Calculated properties

Gd$_4$PSnTe$_2$ in P2/m by PBEsol => unit-cell volume (Z = 1) 221.0 Å³
Ag$_7$Ba$_3$Pd$_2$ in R$\bar{3}$m by PBEsol => unit-cell volume (hexagonal axes, Z = 3) 799.8 Å³
2H-CSi in P6$_3$mc by r2SCAN => unit cell volume (Z = 2) 41.32 Å³
cubic perovskite O$_3$PbSn by MACE-MPA-0 (machine-learned potential) => volume of the unit cell (Z = 1) 69.93 Å³, volume per atom 13.99 Å³
Al$_3$In$_3$S$_2$Te$_4$ in Cm by r2SCAN+D3(BJ) => unit cell volume 747.3 Å³, number of atoms in the cell 24, volume per atom 31.14 Å³
CdCu4S5 in R3m by BLYP => cell volume V (hexagonal axes) 623.7 Å³, number of formula units Z 3
LiTl in Fd$\bar{3}$m by AM05 => unit cell volume 353.1 Å³, number of atoms in the cell 16
AuFe$_4$Zr in F$\bar{4}$3m by r2SCAN => unit cell volume 339.6 Å³, number of formula units Z 4
O$_4$ScTa in P$\bar{4}$m2 by SevenNet-l3i5 (machine-learned potential) => cell volume V 64.64 Å³, number of atoms in the cell 6
HfPt$_2$ in Cmcm by HSE06 => unit-cell volume (Z = 4) 205.0 Å³, volume per atom 17.08 Å³
rock-salt AgBr in Fm-3m by PBEsol => cell volume V (8 atoms) 182.7 Å³
Sc2Te in I4/mmm by PET-OMat-S (machine-learned potential) => volume of the unit cell 274.5 Å³, number of atoms in the cell 12
Al$_4$CoFe in F222 by r2SCAN => cell volume (Z = 4) 306.7 Å³, volume per atom 12.78 Å³
CdTe$_2$Zn in P$\bar{4}$m2 by LDA => cell volume V 120.0 Å³, number of formula units Z 1
Al$_2$Co$_3$Nb in P4/mmm by PBEsol => unit cell volume 72.19 Å³, number of atoms in the cell 6
RhSe$_3$Si in R$\bar{3}$ by r2SCAN+rVV10 => volume of the conventional unit cell (hexagonal axes, 30 atoms) 637.2 Å³